Calculated properties

Crystal	Symmetry	Functional	Remark	Result
Ba2OP2Zn2	No. 12	HSE06+SOC	-	undoped electrical conductivity over relaxation time along the best-conducting direction at 900 K 0.00068 ×10¹⁸ per Ω m s; second-largest eigenvalue of the σ/τ tensor at zero doping and 900 K 0.00018 ×10¹⁸ per Ω m s; undoped conductivity-to-relaxation-time ratio in the third most conductive principal direction at 900 K 0.00013 ×10¹⁸ per Ω m s
In2AlAsSe3	Cm	HSE06+SOC	-	undoped electrical conductivity over relaxation time along the best-conducting direction at 900 K 0.0022 ×10¹⁸ per Ω m s; second-largest eigenvalue of the σ/τ tensor at zero doping and 900 K 0.0016 ×10¹⁸ per Ω m s; undoped conductivity-to-relaxation-time ratio in the third most conductive principal direction at 900 K 0.00097 ×10¹⁸ per Ω m s
AuGeP	C2	r2SCAN+SOC	The undoped crystal's own electrons and holes change the coefficient by 10 μV/K or more up to 10¹⁸ per cm³ at 600 K and up to 10¹⁹ at 900 K, and the second set's often at heavier doping and lower temperature too. Those values hang on the gap, and on giving electrons and holes the same relaxation time. r2SCAN usually makes a gap too narrow. HSE06 gives these bands a gap of 0.57 eV	undoped electrical conductivity over relaxation time along the best-conducting direction at 300 K 0.0020 ×10¹⁸ per Ω m s; undoped electrical conductivity over relaxation time along the best-conducting direction at 600 K 0.26 ×10¹⁸ per Ω m s; undoped electrical conductivity over relaxation time along the best-conducting direction at 900 K 1.9 ×10¹⁸ per Ω m s; second-largest eigenvalue of the σ/τ tensor at zero doping and 300 K 0.00075 ×10¹⁸ per Ω m s; second-largest eigenvalue of the σ/τ tensor at zero doping and 600 K 0.10 ×10¹⁸ per Ω m s; second-largest eigenvalue of the σ/τ tensor at zero doping and 900 K 0.75 ×10¹⁸ per Ω m s
BaAlGeF	P4/nmm	r2SCAN+SOC	The undoped crystal's own electrons and holes change the coefficient by 10 μV/K or more up to 10²⁰ per cm³ at 300 K, up to 10²¹ at 600 K and up to 10²¹ at 900 K, and the second set's often at heavier doping and lower temperature too. Those values hang on the overlap, and on giving electrons and holes the same relaxation time. r2SCAN can close a real gap. HSE06 gives these bands no gap	σ_aa/τ at zero doping and T = 300 K 58 ×10¹⁸ per Ω m s; σ_aa/τ at zero doping and T = 600 K 65 ×10¹⁸ per Ω m s; σ_aa/τ at zero doping and T = 900 K 71 ×10¹⁸ per Ω m s
La2N2Se	No. 15	HSE06+SOC	-	undoped electrical conductivity over relaxation time along the best-conducting direction at 900 K 0.0087 ×10¹⁸ per Ω m s; second-largest eigenvalue of the σ/τ tensor at zero doping and 900 K 0.0051 ×10¹⁸ per Ω m s; undoped conductivity-to-relaxation-time ratio in the third most conductive principal direction at 900 K 0.0020 ×10¹⁸ per Ω m s
rubidium scandium telluride (RbSc5Te8)	No. 12	HSE06+SOC	-	undoped electrical conductivity over relaxation time along the best-conducting direction at 600 K 0.0094 ×10¹⁸ per Ω m s; undoped electrical conductivity over relaxation time along the best-conducting direction at 900 K 0.17 ×10¹⁸ per Ω m s; second-largest eigenvalue of the σ/τ tensor at zero doping and 600 K 0.0054 ×10¹⁸ per Ω m s; second-largest eigenvalue of the σ/τ tensor at zero doping and 900 K 0.10 ×10¹⁸ per Ω m s; undoped conductivity-to-relaxation-time ratio in the third most conductive principal direction at 600 K 0.0022 ×10¹⁸ per Ω m s; undoped conductivity-to-relaxation-time ratio in the third most conductive principal direction at 900 K 0.040 ×10¹⁸ per Ω m s
CuInSSe2Zr	No. 63	r2SCAN+SOC	The undoped crystal's own electrons and holes change the coefficient by 10 μV/K or more up to 10¹⁸ per cm³ at 600 K and up to 10¹⁹ at 900 K, and the second set's often at heavier doping and lower temperature too. Those values hang on the gap, and on giving electrons and holes the same relaxation time. r2SCAN usually makes a gap too narrow. HSE06 gives these bands a gap of 0.79 eV	undoped electrical conductivity over relaxation time at 300 K 0.00039 ×10¹⁸ per Ω m s; undoped electrical conductivity over relaxation time at 600 K 0.083 ×10¹⁸ per Ω m s; undoped electrical conductivity over relaxation time at 900 K 0.66 ×10¹⁸ per Ω m s
Cu3S3Sb	No. 19	r2SCAN+SOC	The undoped crystal's own electrons and holes change the coefficient by 10 μV/K or more up to 10¹⁸ per cm³ at 900 K, and the second set's often at heavier doping and lower temperature too. Those values hang on the gap, and on giving electrons and holes the same relaxation time. r2SCAN usually makes a gap too narrow. HSE06 gives these bands a gap of 1.93 eV	σ_aa/τ at zero doping and T = 600 K 0.00013 ×10¹⁸ per Ω m s; σ_aa/τ at zero doping and T = 900 K 0.010 ×10¹⁸ per Ω m s; undoped conductivity σ along lattice vector b divided by scattering time τ at 600 K 6.2e-05 ×10¹⁸ per Ω m s; undoped conductivity σ along lattice vector b divided by scattering time τ at 900 K 0.0050 ×10¹⁸ per Ω m s; conductivity-to-relaxation-time ratio (undoped, c direction, 600 K) 0.00013 ×10¹⁸ per Ω m s; conductivity-to-relaxation-time ratio (undoped, c direction, 900 K) 0.010 ×10¹⁸ per Ω m s